Computed values

r2SCAN run on Co5Si [Pmmn] finished: total spin moment = 8.24 μB/formula unit
r2SCAN+U+rVV10 run on CsCo2Cl5 [P31m] finished: total spin moment = 0.00 μB/formula unit
r2SCAN run on Nb5TiC4 [C2/m] finished: total spin moment = 0.00 μB/formula unit
rVV10 run on HoSI [Pmmn] (remark: other calculations of this phase find no net moment) finished: total spin moment = 4.00 μB/formula unit
r2SCAN run on Pd3Cs2 [R-3m] finished: total spin moment = 0.00 μB/formula unit
r2SCAN+U+rVV10 run on sanguite (CuKCl3) finished: total spin moment = 0.00 μB/formula unit
r2SCAN+rVV10 run on SnAlInO4 [C2/m] finished: total spin moment = 0.00 μB/formula unit
r2SCANh run on RuCuBa2O6 [P6_3/mmc] finished: total spin moment = 0.00 μB/formula unit